First-principles data

Formula; Symmetry; Case; Functional; Remark; Result; experiment
CaO8P2Ti; C2/m, no. 12; electrons in the conduction band; r²SCAN with spin–orbit coupling; -; "Seebeck coefficient at 900 K (doping 1e+18 per cm³) -799 μV/K; Seebeck coefficient at 900 K (doping 1e+19 per cm³) -601 μV/K; Seebeck coefficient at 900 K (doping 1e+20 per cm³) -402 μV/K; Seebeck coefficient at 900 K (doping 1e+21 per cm³) -200 μV/K"; -
InPdY; P-62m, no. 189; -; r2SCAN; -; "unscreened plasma energy of free electrons 3.81 eV; least unscreened plasma energy over polarisations 2.98 eV; sunlight absorbed by an opaque piece 45 %; daylight through a 10 nm film 26 %; mean interband ε2 from 800 to 2500 nm 27"; -
B2Ir5SiZn2; P4/mbm, no. 127; -; r2SCAN; -; "permittivity at 633 nm (ε1) 9.1; permittivity at 633 nm (ε2) 18"; -
Cu2MgO4; I4_1/a, no. 88; -; r2SCAN; -; highest polar longitudinal frequency 708 cm-1; -
Ac2LiNbO6; P2_1/c, no. 14; -; r2SCAN; -; "electron mass (along b) 1.5 m_e; electron mass (at 20° from the normal to the bc plane) 2.4 m_e; electron mass (along [10−1]) 2.9 m_e"; -
Ba2ZnO3; C2/c; -; r2SCAN; -; "hole mass (at 11° from the normal to the ab plane) 3.5 m_e; hole mass (along b) 7.8 m_e; hole mass (at 11° from a) 10 m_e"; -
Fe2NiPt3; P4/mmm, no. 123; (110)-oriented surface, 5.7 Å slab; HSEsol; -; calculated band gap 0.0 eV; -
Mo15Ti; Cmmm, no. 65; -; r2SCAN; -; "plasma frequency 7.30 eV; rms Fermi velocity 7.95 ×10⁵ m/s; resistivity times mean free path 7.80 ×10⁻¹⁶ Ω m²; lowest plasma frequency 6.96 eV; highest plasma frequency 7.49 eV; resistivity times mean free path along best axis 7.44 ×10⁻¹⁶ Ω m²"; -
Ca3V2O8; C2/m; Nb substituting for V, 1 in 8; HSE06; -; "calculated widest gap near the Fermi level 5.170 eV; calculated gap between filled and empty levels 5.170 eV"; undoped Ca3V2O8 (R3c): optical gap = 3.5 eV (fundamental absorption boundary, optical absorption)
Cs2F4HfI2; I4/mmm, no. 139; -; PET-MAD-S 1.6 (machine-learned potential); without LO-TO splitting; highest zone-center phonon frequency 583 cm⁻¹; -
N2NbV; Imm2, no. 44; +2.4% uniaxial deformation along [001]; HSE12s; -; calculated band gap 0.0 eV; -
iron(II) ultraphosphate (FeP4O11); P-1, no. 2; -; r²SCAN+U; -; "log moment slope with log volume 0.00; hydrostatic bulk modulus 30.6 GPa"; -